* C32H30Fe2N4O2 (space group No. 2): DFT-HSE06 calculated energy band gap 3.98 eV
* PdGe/CdS (10-10): r2SCAN with HSE06 band edges (remark: this method failed a lab check: a barrier's change between two contacts on one III–V crystal; this method failed a lab check: a barrier's change between two nitrides or other such compounds on Si or Ge) n-type SBH 0.48 eV, p-type SBH 1.69 eV
* Sc4AgAl3 (space group I4/mmm): DFT-r2SCAN absorption cross section per particle volume (C_abs/V) for a small sphere immersed in water, 400 to 700 nm 17 μm²/μm³, absorption cross section per particle volume (C_abs/V) for a small sphere immersed in water, 700 to 1350 nm 3.9 μm²/μm³
* BaPr2CoS5 (barium praseodymium cobalt sulfide) (space group No. 140): DFT-r2SCAN Ba-projected ⟨ω_ph⟩ 72 cm^-1, Pr-projected ⟨ω_ph⟩ 110 cm^-1, Co-projected ⟨ω_ph⟩ 186 cm^-1, S-projected ⟨ω_ph⟩ 213 cm^-1
* intermetallic Pt2AuZn3 (space group No. 123): DFT-r2SCAN Bader volume averaged over Pt sites 18.4 Å3, Bader volume averaged over Au sites 19.5 Å3, Bader volume averaged over Zn sites 10.6 Å3
* Mo5TeO16 (space group No. 28): Boltzmann equation in the hybrid HSE06 proportion of lattice thermal conductivity due to interband phonon tunnelling at 300 K (Boltzmann transport, HSE06) 29.72 %, HSE06 Boltzmann-transport lattice thermal conductivity anisotropy (highest/lowest direction) at 300 K 1.12, κ_L along the lowest-κ_L direction (HSE06, 300 K) 1.89 W/(m·K), phonon ⟨Γ/ω⟩ at 300 K (HSE06, BTE) 2.97 %, HSE06-BTE ⟨κ_l⟩ at 300 K 2.01 W/(m·K)
* intermetallic Ag3Cd2 (101) (space group No. 43): DFT-r2SCAN surface energy γ 0.89 J/m^2
* TlV3O6(SeO3)2 (space group No. 173): DFT-r2SCAN in-plane (ab) hole effective mass 2.8 m_e
* ScZr2Ag (space group Pmma): DFT-r2SCAN electronic DOS at the Fermi energy 0.78 per eV per atom
* Sc2CrTeO8 (space group Cmmm): r2SCAN shifted to the HSE06 gap calculated absorption edge offset above E_g 0.23 eV, E_onset (direct absorption, α = 10/μm) 3.40 eV, optical absorption coefficient for vertical transitions at a wavelength of 589 nm 0.00 per μm, ideal PCE at 0.5 μm absorber thickness (direct transitions only) 6.8 %
* C6H4Cl8N2P4 (space group No. 14): r2SCAN+rVV10 C–H nearest-neighbor distance 1.08 angstrom, d_NN(C–C) 1.39 angstrom, C–N nearest-neighbor distance 1.43 angstrom, P–N nearest-neighbor distance 1.71 angstrom, P–Cl nearest-neighbor distance 2.06 angstrom
* BiOS (space group No. 139): r2SCAN + SOC (remark: The undoped crystal's own electrons and holes change the coefficient by 10 μV/K or more up to 10¹⁹ per cm³ at 600 K and up to 10²⁰ at 900 K, and the second set's often at heavier doping and lower temperature too. Those values hang on the gap, and on giving electrons and holes the same relaxation time. r2SCAN usually makes a gap too narrow. HSE06 gives these bands a gap of 0.92 eV) intrinsic conductivity per unit relaxation time (σ/τ) at T = 300 K 0.00038 ×10¹⁸ per Ω m s, intrinsic conductivity per unit relaxation time (σ/τ) at T = 600 K 0.12 ×10¹⁸ per Ω m s, intrinsic conductivity per unit relaxation time (σ/τ) at T = 900 K 0.97 ×10¹⁸ per Ω m s